First-principles data

Hf$_{2}$SeTe$_{3}$ (Pm) by r2SCAN+D3(BJ) → unit cell volume 177.7 Å³, number of formula units Z 1
HfZr$_{2}$TiO$_{8}$ (C222) by PBEsol → unit cell volume 321.1 Å³, number of formula units Z 2
CsCuGeF6 (C2) by r2SCAN → unit cell volume (18 atoms) 332.8 Å³
KY(TeO$_{3}$)$_{2}$ (Pnma) by LAK → unit cell volume 720.0 Å³, number of atoms in the cell 40